We ran LAK on antifluorite sodium selenide and found that its unit cell volume (12 atoms) is 303.5 Å³.

When GeIrTi (space group P-6m2) is calculated with r²SCAN, the unit cell volume is 45.12 Å³ and the number of formula units Z is 1.

When VMo2O6 (space group Pmn21) is calculated with r2SCAN+U, the unit cell volume is 197.8 Å³ and the number of atoms in the cell is 18.

We ran MACE-MPA-0 (machine-learned potential) on Ga₃HfNi₄ (space group P4/mmm) (remark: doubtful: it relaxed to a cell whose proportions differ from the given one's by over 8%) and found that its unit cell volume (Z = 1) is 106.3 Å³.

We ran PET-OMat-S (machine-learned potential) on MoNiSi₄Ti₂ (space group Pm) and found that its unit cell volume is 114.5 Å³ and its number of atoms in the cell is 8.

When AuInSeTe (space group P3m1) is calculated with PBEsol+D3(BJ), the unit cell volume (Z = 1) is 115.0 Å³.

We ran r²SCAN on CeYO2S (space group P3m1) and found that its unit cell volume is 88.65 Å³ and its number of formula units Z is 1.

When Br₅ClCs₂Pb (space group I4mm) is calculated with AM05, the unit cell volume is 637.0 Å³ and the number of formula units Z is 2.

When Fe8Ga3Al (space group Imm2) is calculated with r²SCAN, the unit cell volume is 299.5 Å³, the number of formula units Z is 2 and the volume per atom is 12.48 Å³.

We ran PET-OMat-S (machine-learned potential) on Ga₄InSb₃Te₃ (space group Pmm2) and found that its unit cell volume (Z = 1) is 366.5 Å³.

When Al₃CNb₃ (space group Fd-3m) is calculated with r²SCAN, the unit cell volume is 1641 Å³ and the number of formula units Z is 16.

When Co₄NaSb₁₂ (space group Im-3) is calculated with GGA-PBEsol, the unit cell volume is 739.7 Å³, the number of formula units Z is 2 and the volume per atom is 21.76 Å³.

We ran HSE12+SOC on C₄Cs₂KPt₂Rb (space group Cm) and found that its unit cell volume is 551.8 Å³ and its number of formula units Z is 2.

When RbNaFe2O4 (space group P21) is calculated with r²SCAN, the unit cell volume is 246.6 Å³ and the number of formula units Z is 2.

When Fe₄Ni (space group Fmmm) is calculated with GGA-PBEsol, the unit cell volume (20 atoms) is 216.7 Å³.

We ran HSE06 on Cs₂F₆LiMo (space group Fm-3m) and found that its unit cell volume (Z = 4) is 661.1 Å³.